DFT results

Q: What does HSE06 give for the magnesium-arsenic pair (Mg(Si)–As(Si)) in alpha-quartz SiO2 (space group P3221, trigonal)?
A: The binding energy Eb for Fermi level in the middle of the gap (positive means attraction) is 2.66 eV.